1. monoclinic Al$_{2}$CuIr$_{2}$Pt (space group C2, No. 5): r2SCAN+rVV10 volume of the unit cell (Z = 2) 164.9 Å³
2. SrGe2 (space group P-3m1): r²SCAN volume of the unit cell (3 atoms) 76.11 Å³
3. cubic Au$_{3}$Ru (space group Pm$\bar{3}$m, No. 221): PET-OMat-S (machine-learned potential) cell volume (Z = 1) 67.95 Å³
4. monoclinic InO$_{6}$Sr$_{2}$Ta (space group C2, No. 5): r²SCAN volume of the conventional unit cell 540.8 Å³, number of formula units Z 4, volume per atom 13.52 Å³
5. trigonal In$_{2}$Pd$_{3}$ (space group P$\bar{3}$m1, No. 164): PET-OMat-S (machine-learned potential) unit-cell volume 97.92 Å³, number of formula units Z 1
6. hexagonal AsCaCu (space group P6$_{3}$/mmc, No. 194): PET-OMat-S (machine-learned potential) unit-cell volume 121.1 Å³, number of atoms in the cell 6
7. tetragonal CrGeO$_{6}$Sb (space group P$\bar{4}$2$_{1}$m, No. 113): r2SCAN+U unit-cell volume (18 atoms) 187.4 Å³
8. Sr2RhGa3 (space group P63/mmc): r²SCAN unit-cell volume 256.3 Å³, number of atoms in the cell 12
9. trigonal InLiSe$_{2}$ (space group P3m1, No. 156): r²SCAN cell volume 105.5 Å³, number of atoms in the cell 4
10. WC-type SeZr (space group P$\bar{6}$m2, No. 187): r²SCAN volume of the unit cell (2 atoms) 40.20 Å³
11. rock-salt CsI: WC unit-cell volume 450.5 Å³, number of atoms in the cell 8
12. LaCoBN (space group P4/nmm): PET-OMAD-S (machine-learned potential) cell volume V (8 atoms) 100.3 Å³, volume per atom 12.54 Å³